- rhodium dioxide (space group P4_2/mnm, tetragonal): r2SCAN TCW 120 K
- CaFeF6 (space group P-1, triclinic): r²SCAN+U TCW 1.6 K
- LiSrGdSe3 (space group C2/m, monoclinic): r²SCAN+rVV10 TCW -11 K
- Cr3Rh (space group Pm-3n, cubic): r2SCAN (remark: With all its spins parallel, the crystal lies 283 meV per spin above this order in r2SCAN, which is far less than in the model. So its spins don't follow the model, and none of these values can be relied on) TCW -3380 K
- CsCaTiBr6 (space group C2, monoclinic): r²SCAN+U+rVV10 TCW 0.94 K
- Co(H3PO4)2(H2PO4)2 (space group P-1, triclinic): r²SCAN+U+rVV10 TCW -2.6 K
- CsCo2InCl8 (space group R-3, rhombohedral): r²SCAN+U+rVV10 TCW -0.82 K
- MgMn5Se6 (space group C2/m, monoclinic): r2SCAN TCW -304 K
- VSeI (space group I-4m2, tetragonal): r2SCAN TCW 809 K
- Ca2InIrO6 (space group P2_1/c, monoclinic): r2SCAN TCW -65 K
- Ba2CuTeO6 (space group I4/mmm, tetragonal): r2SCAN TCW -59 K
- CrTa2O5N (space group Pmn2_1, orthorhombic): r²SCAN+U TCW -16 K
- BaCr(PO4)2 (space group C2/m): r²SCAN+U TCW 37 K
- SrGeIrO6 (space group P-31c): r2SCAN TCW -292 K
- Co8MnS8 (space group Fm-3m, cubic): r2SCAN TCW -789 K
- CsCo2ScCl8 (space group C2/m, monoclinic): r²SCAN+U+rVV10 TCW -3.3 K